{"formula": "InGaTe2", "sg": "P-6m2", "xc": "PBE+D3", "volume of the conventional unit cell [Å³]": 269.2, "number of formula units Z": 2}
{"formula": "InGaAl3P5", "sg": "Imm2", "xc": "GFN1-xTB (tight binding)", "volume of the conventional unit cell [Å³]": 450.6, "number of atoms in the cell": 20}
{"formula": "tetragonal LaIr2Al2 intermetallic", "sg": "I4/mmm", "xc": "vdW-DF3-opt2", "volume of the conventional unit cell (Z = 2) [Å³]": 188.8, "volume per atom [Å³]": 18.88}
{"formula": "trigonal lithium zirconium telluride (LiZr3Te6)", "sg": "P-3m1", "xc": "r²SCAN", "volume of the conventional unit cell (10 atoms) [Å³]": 294.9}